Cu2HgSiTe2Se2 in No. 42 was studied in r²SCAN+rVV10 shifted to the HSE06 gap, where its theoretical absorption onset energy minus bandgap equals 0.18 eV, its absorption threshold for vertical transitions at α = 10 μm⁻¹ equals 1.83 eV, its absorption coefficient at 589 nm from direct transitions equals 15 per μm and its η_max of an ideal 0.5 μm thick solar cell (direct transitions only) equals 21.3 %. CaNiIn in No. 12 was studied in r2SCAN, where its absorptive part of the interband relative permittivity at 3 eV equals 9.9 and its absorptive part of the interband relative permittivity at 5 eV equals 4.2. Within r2SCAN, TiCu5 in No. 65 is found to have a volume of 12.3 Å3/atom. stannite Ag2CdGeSe4 in I-42m was studied in HSE06 + spin-orbit coupling, where its thermopower S (undoped, a direction, 600 K) equals -513 μV/K, its thermopower S (undoped, a direction, 900 K) equals -334 μV/K, its intrinsic c-axis thermopower at 600 K equals -516 μV/K and its intrinsic c-axis thermopower at 900 K equals -353 μV/K. a Mg2NiO3(010) slab in No. 71 (Mg2NiO3 termination above Mg2NiO3, from the bulk band edges) was studied in r²SCAN+U, where its surface electron affinity χ equals 1.07 eV. C26H12Se8 in No. 2 (on the lattice of C26H12S8) was studied in mBEEF, where its theoretical Eg^dir equals 1.409 eV. ZnAl2SeS3 in P1 was studied in r²SCAN shifted to the HSE06 gap, where its absorption threshold for vertical transitions at α = 1 μm⁻¹ equals 4.11 eV, its theoretical absorption onset energy minus bandgap equals 0.23 eV, its absorption threshold for vertical transitions at α = 10 μm⁻¹ equals 4.78 eV, its absorption coefficient at 589 nm from direct transitions equals 0.00 per μm and its η_max of an ideal 0.5 μm thick solar cell (direct transitions only) equals 0.0 %. Within HSE06 + spin-orbit coupling, electrons in Sr2Sc2O5 in C2/m is found to have a S at carrier concentration 1e+18 cm⁻³ and T = 600 K of -648 μV/K, a S at carrier concentration 1e+19 cm⁻³ and T = 600 K of -450 μV/K, a S at carrier concentration 1e+20 cm⁻³ and T = 600 K of -257 μV/K and a S at carrier concentration 1e+21 cm⁻³ and T = 600 K of -94 μV/K.